Ni2Mo3O11 (P-1, #2)
functional: r2SCAN+U+rVV10
calculated minimum direct band gap: 2.73 eV

potassium lead chloride (KPb2Cl5) (P21/c, #14)
functional: HSE06
calculated minimum direct band gap: 4.73 eV
calculated energy gap including spin-orbit interaction: 3.97 eV
calculated direct gap E_g,dir with spin-orbit coupling included: 4.06 eV
measured: band gap 4.79 eV (monoclinic)

CsSrHgF6 (Imma, #74)
functional: HSE06
calculated minimum direct band gap: 2.27 eV
calculated energy gap including spin-orbit interaction: 2.21 eV

calcium zinc oxysulfide (CaZnOS) (P63mc, #186), at the r²SCAN equilibrium geometry
functional: DD-RSH-CAM with spin-orbit coupling
calculated minimum direct band gap: 4.94 eV
measured: band gap 3.7 eV (hexagonal)

Ta2SbO6F (Imma, #74)
functional: HSE06
calculated minimum direct band gap: 3.53 eV

AgBiCl4 (C2/c, #15)
functional: r2SCAN+rVV10
calculated minimum direct band gap: 3.32 eV
calculated energy gap including spin-orbit interaction: 2.27 eV

GeS2 (I41)
functional: HSE06
calculated minimum direct band gap: 3.87 eV
density: 1.25 g/cc
measured: GeS2 (orthorhombic, Fdd2): density 2.94 g/cm³ (287 K)

MnSc6O12 (R-3, #148)
functional: HSE06
calculated minimum direct band gap: 1.34 eV

Cd4TeS3 (I-42m, #121)
functional: HSE06
calculated minimum direct band gap: 1.82 eV
calculated energy gap including spin-orbit interaction: 1.70 eV

AgIr(SO4)2 (C2/m)
functional: HSE06
calculated minimum direct band gap: 3.66 eV
calculated energy gap including spin-orbit interaction: 3.66 eV
density: 5.19 g/cc
energy above the convex hull of competing phases: -16 meV atom⁻¹

FeZrTe (F-43m)
functional: HSE06
calculated minimum direct band gap: 2.54 eV

LiGaSnSe4 (I-4)
functional: HSE06
calculated minimum direct band gap: 2.63 eV
calculated energy gap including spin-orbit interaction: 2.49 eV
calculated direct gap E_g,dir with spin-orbit coupling included: 2.49 eV